DFT results

We ran r2SCAN+rVV10 on P₂O₂Br₈ (space group P-1) and found that its total spin moment is 0.00 μB per formula unit.